First-principles data

When MnGeO3 ilmenite is calculated with r2SCAN+U, the vibrational Helmholtz free energy at 50 K is 71 meV/atom, the vibrational Helmholtz free energy at 100 K is 70 meV/atom, the vibrational Helmholtz free energy at 200 K is 62 meV/atom, the vibrational Helmholtz free energy at 298 K is 48 meV/atom, the vibrational Helmholtz free energy at 600 K is -31 meV/atom and the vibrational Helmholtz free energy at 1000 K is -191 meV/atom.

We ran r2SCAN+U on FeH2P2O7 (C2/c) and found that its vibrational Helmholtz free energy at 50 K is 128 meV/atom, its vibrational Helmholtz free energy at 100 K is 127 meV/atom, its vibrational Helmholtz free energy at 200 K is 120 meV/atom, its vibrational Helmholtz free energy at 298 K is 108 meV/atom, its vibrational Helmholtz free energy at 600 K is 44 meV/atom and its vibrational Helmholtz free energy at 1000 K is -87 meV/atom.

When L12 Pd3Sn is calculated with DFT-r2SCAN, the vibrational Helmholtz free energy at 50 K is 23 meV/atom, the vibrational Helmholtz free energy at 100 K is 17 meV/atom, the vibrational Helmholtz free energy at 200 K is -7 meV/atom, the vibrational Helmholtz free energy at 298 K is -43 meV/atom, the vibrational Helmholtz free energy at 600 K is -196 meV/atom and the vibrational Helmholtz free energy at 1000 K is -460 meV/atom.

When Hf2ZrC3 (P-3m1, trigonal) is calculated with DFT-r2SCAN, the vibrational Helmholtz free energy at 50 K is 68 meV/atom, the vibrational Helmholtz free energy at 100 K is 67 meV/atom, the vibrational Helmholtz free energy at 200 K is 58 meV/atom, the vibrational Helmholtz free energy at 298 K is 42 meV/atom, the vibrational Helmholtz free energy at 600 K is -42 meV/atom and the vibrational Helmholtz free energy at 1000 K is -209 meV/atom.

When V2O5 (C2/m, monoclinic) is calculated with r2SCAN+rVV10, the vibrational Helmholtz free energy at 50 K is 79 meV/atom, the vibrational Helmholtz free energy at 100 K is 77 meV/atom, the vibrational Helmholtz free energy at 200 K is 69 meV/atom, the vibrational Helmholtz free energy at 298 K is 54 meV/atom, the vibrational Helmholtz free energy at 600 K is -25 meV/atom and the vibrational Helmholtz free energy at 1000 K is -184 meV/atom.

We ran DFT-r2SCAN on Cs2KRh(CN)6 (P21/c, monoclinic) and found that its vibrational Helmholtz free energy at 50 K is 89 meV/atom, its vibrational Helmholtz free energy at 100 K is 84 meV/atom, its vibrational Helmholtz free energy at 200 K is 66 meV/atom, its vibrational Helmholtz free energy at 298 K is 41 meV/atom, its vibrational Helmholtz free energy at 600 K is -73 meV/atom and its vibrational Helmholtz free energy at 1000 K is -276 meV/atom.

When spinel LiFeCr4O8 is calculated with r2SCAN+U, the vibrational Helmholtz free energy at 50 K is 78 meV/atom, the vibrational Helmholtz free energy at 100 K is 77 meV/atom, the vibrational Helmholtz free energy at 200 K is 72 meV/atom, the vibrational Helmholtz free energy at 298 K is 61 meV/atom, the vibrational Helmholtz free energy at 600 K is -7 meV/atom and the vibrational Helmholtz free energy at 1000 K is -151 meV/atom.

We ran DFT-r2SCAN on antifluorite Rh2P and found that its vibrational Helmholtz free energy at 50 K is 42 meV/atom, its vibrational Helmholtz free energy at 100 K is 40 meV/atom, its vibrational Helmholtz free energy at 200 K is 28 meV/atom, its vibrational Helmholtz free energy at 298 K is 5 meV/atom, its vibrational Helmholtz free energy at 600 K is -105 meV/atom and its vibrational Helmholtz free energy at 1000 K is -310 meV/atom.